Calculated properties

Ca3Fe3As4O16 (P2_1/c); r2SCAN+U; energy above the convex hull 27 meV/atom; theoretical density 3.94 g/cm3
scandium zirconium tantalum nitride Sc2ZrTaN5 (Cmc2_1); r2SCAN meta-GGA; ΔH_f -1.8 eV per atom
scandium nickel germanide Sc2Ni2Ge3 (Cmcm); r2SCAN meta-GGA; mean atomic volume 16 Å³/atom
TaV3Pt4 (I4/mmm); HSE06 hybrid DFT; speed of sound (longitudinal, polycrystalline) 5.467 km s⁻¹; v_t (polycrystal) 3.128 km s⁻¹; elastic-constant Debye temperature T_D 424.9 K
ordered RbLi2P0.5Sb0.5 (Pmm2), in the Cs2Li4PSb lattice; PBEsol+D4; minimum optical phonon frequency ω_min at the Γ point (imaginary modes negative) 35.57 cm^-1
gallium aluminum antimonide GaAl2Sb3 (Cc); HSE06 + spin-orbit coupling; thermoelectric power of the undoped crystal at 900 K with density-of-states scattering 453 uV/K
lanthanum zinc germanide La5Zn2Ge (I4/mcm); r2SCAN meta-GGA; Ge-site V_zz 4.54 ×10²¹ V/m²; Ge quadrupolar asymmetry parameter η_Q 0.00
ErPt5 intermetallic (P6/mmm); r2SCAN meta-GGA; net magnetic moment μ 0.5 μB/atom